First-principles data

With HSE06 with spin–orbit coupling, we obtain for free carriers (electrons) in α-BaAlF₅ a highest power factor normalised by the relaxation time at 300 K of 2.9 ×10¹⁰ W/(m K² s), a highest power factor normalised by the relaxation time at 600 K of 8.3 ×10¹⁰ W/(m K² s) and a highest power factor normalised by the relaxation time at 900 K of 15 ×10¹⁰ W/(m K² s). Calculations on BaAg2PdF6 (C2/m) with r²SCAN shifted to the HSE06 gap yield a direct-transition absorption onset at α = 1 × 10⁴ cm⁻¹ of 3.59 eV, a calculated absorption edge offset above Eg of 0.30 eV, a direct-transition absorption onset at α = 10 × 10⁴ cm⁻¹ of 6.47 eV, a direct absorption coefficient at 589 nm of 0.00 per μm and a theoretical maximum power conversion efficiency of a 0.5 μm thick solar cell from direct absorption of 0.6 %. With DFT-r2SCAN, we obtain for Cu₂Mn₃TiS₈ (No. 166) an average volume per atom of 17.5 Å3/atom. With DFT-r2SCAN, we obtain for Hf₂ZrNi₉ (No. 194) an energy relative to the most stable decomposition products of 14 meV/atom, an E_coh per atom of 5.49 eV atom⁻¹ and a density of states at the Fermi energy of 0.26 per eV per atom. With DFT-r2SCAN, we obtain for YRuCuSi₂ (No. 119) an Y-site Vzz of -1.08 ×10²¹ V/m², an yttrium electric field gradient (EFG) asymmetry parameter of 0.00, a Ru-site Vzz of -5.72 ×10²¹ V/m², a ruthenium electric field gradient (EFG) asymmetry parameter of 0.00, a Ru quadrupolar coupling constant CQ (absolute value) of 63.6 MHz and a frequency of the uppermost Ru NQR line of 19.1 MHz. Calculations on ordered Cs₀.₅K₁.₅AuH₃ (No. 164) with DFT-r2SCAN yield a mean net atomic charge of Cs from Bader analysis of 0.80 e, a mean net atomic charge of K from Bader analysis of 0.80 e, a mean net atomic charge of Au from Bader analysis of -0.42 e and a mean net atomic charge of H from Bader analysis of -0.39 e. With the RPA on formation and cohesion (on r²SCAN's orbitals), we obtain for chalcopyrite CuAlS₂ a RPA atomization energy per atom of 4.03 eV atom⁻¹ and a formation energy from exact exchange plus RPA correlation (EXX+RPA) of -1.042 eV atom⁻¹. Calculations on Tl₂BiNpS₄ (No. 10) with r²SCAN+rVV10 yield a magnetic moment per atom of 0.00 μ_B/atom. Calculations on ordered MgSn₀.₅Si₀.₅P₂ (No. 82) with DFT-r2SCAN yield a temperature coefficient of the conduction band edge at 300 K (fixed lattice) of -0.20 meV/K, a ZPR_c at fixed lattice constants of -42 meV and a fixed-lattice ΔE_CBM(300 K) of -83 meV. Calculations on Ga on Ge's site next to interstitial H in rutile GeO2 (P42/mnm) with PBE0 yield an association energy (energy cost of separating the pair) for Ga_Ge′ + Hᵢ• ⇌ (Ga_Ge–Hᵢ)× of 0.60 eV. With DFT-HSE06, we obtain for SrZr5N7 (Cmcm) a calculated band-gap energy of 0.00 eV. With MACE-MPA-0 (machine-learned potential), we obtain for half-Heusler NbRuSb (No. 216) ((001) biaxial strain, ε∥ = -3.6%, ε⊥ = 0) a ΔE vs. the undeformed cell of 96.81 meV/atom and a direction-averaged in-plane stress σip (positive for tension) of -23.88 GPa. Calculations on MnN2Se2 (C2/m) with r²SCAN+rVV10 (remark: without LO-TO splitting) yield a highest optical phonon frequency at Γ of 2398 1/cm. Calculations on stannite-type Cu₂FeGeSe₄ with r²SCAN and PBEsol+U (remark: signs depend on the cell's orientation) yield a piezoelectric matrix element d14 (strain-charge form) of -3.5 pC/N and a piezoelectric matrix element d36 (strain-charge form) of -0.2 pC/N. Calculations on ZrIrAl₅ (No. 123) with DFT-r2SCAN yield a dNN(Ir–Al) of 2.50 Å, a shortest Al–Al bond length of 2.72 Å and a dNN(Zr–Al) of 2.91 Å. With DFT-r2SCAN, we obtain for the (001) face of chalcopyrite ZnGeAs₂ (terminated by a half-occupied layer of As over ZnGe) a surface formation energy of 0.82 J/m².